Compound; Symmetry; Method; Remark; Result
SnAlMo3Nb3; R3, #146; optB86b-vdW; -; "unit cell volume (hexagonal axes) 405.6 Å³; number of atoms in the cell 24"
Ga6In6IrLa4; Im-3m, #229; r2SCAN meta-GGA; -; "unit cell volume 790.2 Å³; number of formula units Z 2; volume per atom 23.24 Å³"
FeBiSr2O6; Fm-3m, #225; AM05; "not the ground state; doubtful"; unit cell volume (Z = 4) 536.6 Å³
Au3Zn; Pm-3m; HSE06 hybrid DFT; -; "unit cell volume (Z = 1) 67.14 Å³; volume per atom 16.78 Å³"
Ca2Cd2P2Te; R-3m; r²SCAN+rVV10; -; "unit cell volume (hexagonal axes, Z = 3) 519.5 Å³; volume per atom 24.74 Å³"
BaTiO3; Amm2; DFT (PBE); -; "unit cell volume 133.7 Å³; number of formula units Z 2"
LaPdGaN; P4/nmm; PET-OMAD-S (machine-learned potential); -; "unit cell volume 138.5 Å³; number of atoms in the cell 8"
Sn2CdTe3; I4/mmm, #139; PET-MAD-S 1.6 (machine-learned potential); -; "unit cell volume 372.1 Å³; number of formula units Z 2"